Computed values

BaTc2Bi2 in I4/mmm; r2SCAN+rVV10; conventional cell volume: 265.6 Å³; number of formula units Z: 2
AgCOBr in Pmn21; PET-OMAD-S+D3(BJ) (machine-learned potential); volume of the conventional unit cell: 164.4 Å³; number of formula units Z: 2; volume per atom: 20.55 Å³
TaPd in P4/nmm, no. 129; GGA-PBEsol; unit cell volume: 64.43 Å³; number of formula units Z: 2; volume per atom: 16.11 Å³
HgZn3Te4 in I-42m; r²SCAN; cell volume: 481.8 Å³; number of formula units Z: 2
CaFe2Ti2(PO4)6 in R3, no. 146; r2SCAN+U; volume of the unit cell (hexagonal axes): 1315 Å³; number of atoms in the cell: 105; volume per atom: 12.52 Å³
Sr2PtZn in P2_1/m, no. 11; r²SCAN; unit cell volume: 229.1 Å³; number of formula units Z: 2
PbBi2O4 in P1; optB86b-vdW; cell volume: 1018 Å³; number of atoms in the cell: 56
K2TaRuO6 in Fm-3m; MACE-MPA-0 (machine-learned potential) (remark: not the ground state); cell volume: 506.7 Å³; number of atoms in the cell: 40
Y2O2BrI in P4mm, no. 99; rVV10; cell volume V: 134.8 Å³; number of atoms in the cell: 6; volume per atom: 22.47 Å³
Pb2ZrTiO6 in P4/mmm, no. 123; GGA-PBE; cell volume V: 135.6 Å³; number of atoms in the cell: 10
Li3Ir in Fm-3m, no. 225; optB86b-vdW; cell volume V: 209.1 Å³; number of formula units Z: 4; volume per atom: 13.07 Å³
Ni7(TeO3)6Cl2 in R-3, no. 148; r2SCAN+U; unit cell volume (hexagonal axes, 99 atoms): 1466 Å³
MgTiGa6 in P4/mmm; MACE-MPA-0 (machine-learned potential); unit cell volume (8 atoms): 135.7 Å³; volume per atom: 16.96 Å³
BaPd2P2 in P4/mmm, no. 123; rev-vdW-DF2; cell volume: 104.6 Å³; number of formula units Z: 1; volume per atom: 20.92 Å³
AuInF4 in Cmmm, no. 65; PBE+D3(BJ); volume of the conventional unit cell (Z = 2): 208.9 Å³
SiC in P3m1; PET-OMAD-S (machine-learned potential); conventional cell volume (Z = 4): 85.05 Å³